Formula; Space group; Method; Remark; Result
Sn5SSe3Te; I4mm, tetragonal; r2SCAN; -; cell volume V (20 atoms) 566.5 Å³
NiPtSi; Pnma; r2SCAN; -; cell volume V (12 atoms) 151.1 Å³
Ti4MnIr; P4/mmm; r2SCAN; doubtful; "cell volume V 89.84 Å³; number of atoms in the cell 6"
PdNiAs; P-62m, hexagonal; TM; -; cell volume V (9 atoms) 121.1 Å³
ScMg2Rh3; P-3m1, trigonal; r2SCAN; -; "cell volume V 91.68 Å³; number of formula units Z 1"
BaSrPt2Ge6; Amm2, orthorhombic; HSE06; -; cell volume V (20 atoms) 420.7 Å³
MgCdTe2; P-4m2, tetragonal; PBE; -; "cell volume V 140.4 Å³; number of formula units Z 1; volume per atom 35.10 Å³"
CoV; Pm-3m; LDA; -; "cell volume V 22.49 Å³; number of formula units Z 1"